DFT results

Compound; Space group; Theory; Result
BaPbSc4O8; F-43m; DFT-PBEsol; "volume of the conventional unit cell (Z = 4) 811.4 Å³; volume per atom 14.49 Å³"
hexagonal TaNb2C3; P-6m2, hexagonal; DFT (LDA); volume of the conventional unit cell (6 atoms) 66.48 Å³
orthorhombic YScGaN3; Cmmm, orthorhombic; DFT (LDA); "volume of the conventional unit cell (Z = 4) 279.3 Å³; volume per atom 11.64 Å³"
rhombohedral La4Ni15Br; R-3m, rhombohedral; DFT-r2SCAN; "volume of the conventional unit cell (hexagonal axes) 953.4 Å³; number of formula units Z 3"
CsLiZnS2; I-4m2; r²SCAN+rVV10; "volume of the conventional unit cell 226.1 Å³; number of formula units Z 2"
rhombohedral CsBiSSe; R3m, rhombohedral; DFT-PBEsol; volume of the conventional unit cell (hexagonal axes, 12 atoms) 375.5 Å³
NiTi6S14; R-3; HSE06+D3; "volume of the conventional unit cell (hexagonal axes) 1224 Å³; number of atoms in the cell 63"
tetragonal Ag2HgSnS4; I-42m, tetragonal; DFT-HSE06; "volume of the conventional unit cell 398.6 Å³; number of atoms in the cell 16; volume per atom 24.91 Å³"
monoclinic La2PdAg2Bi4; P21/m, monoclinic; r²SCAN+rVV10; "volume of the conventional unit cell 478.3 Å³; number of atoms in the cell 18"
tetragonal MgMoO4; I41/amd, tetragonal; PET-OMat-S (machine-learned potential); volume of the conventional unit cell (Z = 4) 309.6 Å³
monoclinic ReMoPBi3; Cm, monoclinic; HISS; "volume of the conventional unit cell 248.3 Å³; number of formula units Z 2"
CrAu5; Cmmm; DFT-PBEsol; "volume of the conventional unit cell 199.4 Å³; number of atoms in the cell 12"